Computed values

1. Zn3WN4 in Pmn21, electrons: r²SCAN + SOC Seebeck coefficient at room temperature and a carrier concentration of 1e+18 cm⁻³ -639 μV K⁻¹, Seebeck coefficient at room temperature and a carrier concentration of 1e+19 cm⁻³ -443 μV K⁻¹, Seebeck coefficient at room temperature and a carrier concentration of 1e+20 cm⁻³ -261 μV K⁻¹, Seebeck coefficient at room temperature and a carrier concentration of 1e+21 cm⁻³ -115 μV K⁻¹